First-principles data

GaCu3Y3 [C2/m, no. 12] by DFT-r2SCAN => energy above hull 45 meV/atom, cohesive energy 4.19 eV/atom, states at Fermi level 0.74 per eV per atom, unenhanced Sommerfeld coefficient 12.11 mJ/(mol K²), density 6.05 g/cm³
Mg4Ca3Si4 [Immm, no. 71] by DFT-r2SCAN => energy above hull 16 meV/atom, cohesive energy 3.31 eV/atom, states at Fermi level 0.11 per eV per atom, unenhanced Sommerfeld coefficient 3.0 mJ/(mol K²), density 2.27 g/cm³
InKCs2Cl5 [Cmc21, no. 36] by r²SCAN+rVV10 => energy above hull 98 meV/atom, cohesive energy 3.25 eV/atom, states at Fermi level 0.07 per eV per atom, unenhanced Sommerfeld coefficient 1.53 mJ/(mol K²), density 3.36 g/cm³
CaPt2AlSi [P4/nmm] by DFT-r2SCAN => energy above hull 1 meV/atom, cohesive energy 5.43 eV/atom, states at Fermi level 0.53 per eV per atom, unenhanced Sommerfeld coefficient 6.20 mJ/(mol K²), density 9.00 g/cm³, formation energy with spin-orbit coupling -1.070 eV/atom
AuCuPt2 [R-3m, no. 166] by DFT-r2SCAN => energy above hull 33 meV/atom, cohesive energy 4.75 eV/atom, states at Fermi level 0.43 per eV per atom, unenhanced Sommerfeld coefficient 4.08 mJ/(mol K²), density 18 g/cm³, formation energy with spin-orbit coupling -0.079 eV/atom
Ga5Re [Cmce, no. 64] by DFT-r2SCAN => energy above hull 1 meV/atom, cohesive energy 3.74 eV/atom, states at Fermi level 0.22 per eV per atom, unenhanced Sommerfeld coefficient 3.06 mJ/(mol K²), density 8.25 g/cm³, formation energy with spin-orbit coupling -0.106 eV/atom
CrRuRhGe [F-43m] by DFT-r2SCAN => energy above hull 72 meV/atom, cohesive energy 5.08 eV/atom, states at Fermi level 0.81 per eV per atom, unenhanced Sommerfeld coefficient 7.64 mJ/(mol K²), density 10.08 g/cm³
PtNi7As2 [I4/mmm, no. 139] by DFT-r2SCAN => energy above hull 66 meV/atom, cohesive energy 4.52 eV/atom, states at Fermi level 0.75 per eV per atom, unenhanced Sommerfeld coefficient 17.6 mJ/(mol K²), density 9.95 g/cm³, formation energy with spin-orbit coupling -0.124 eV/atom
Al9Ga2Zr4Si [Pmmm, no. 47] by DFT-r2SCAN => energy above hull 23 meV/atom, cohesive energy 4.60 eV/atom, states at Fermi level 0.27 per eV per atom, unenhanced Sommerfeld coefficient 10.2 mJ/(mol K²), density 4.72 g/cm³
Ta2FeCo3 [R-3m] by DFT-r2SCAN => energy above hull 109 meV/atom, cohesive energy 5.89 eV/atom, states at Fermi level 0.92 per eV per atom, unenhanced Sommerfeld coefficient 13.08 mJ/(mol K²), density 12.6 g/cm³, formation energy with spin-orbit coupling -0.105 eV/atom
SnAlGa [F-43m, no. 216] by DFT-r2SCAN => energy above hull 139 meV/atom, cohesive energy 3.09 eV/atom, states at Fermi level 0.12 per eV per atom, unenhanced Sommerfeld coefficient 0.87 mJ/(mol K²), density 5.16 g/cm³, formation energy with spin-orbit coupling 0.141 eV/atom
GaZn3Ir2Ca2 [Cm, no. 8] by DFT-r2SCAN => energy above hull 52 meV/atom, cohesive energy 3.67 eV/atom, states at Fermi level 0.36 per eV per atom, unenhanced Sommerfeld coefficient 6.72 mJ/(mol K²), density 7.98 g/cm³, formation energy with spin-orbit coupling -0.449 eV/atom